Task: estimate the r2SCAN+U result for F4MnPd (#65).
Answer: volume of the unit cell (12 atoms) 164.6 Å³ and volume per atom 13.72 Å³

Task: estimate the PBEsol result for O2TeZn3 (#36).
Answer: unit cell volume 375.3 Å³ and number of formula units Z 4